Crystal; Space group; Theory; Cell volume (hexagonal axes, 12 atoms) [Å³]
ZnHfSb2; R3m; PBE; 385.8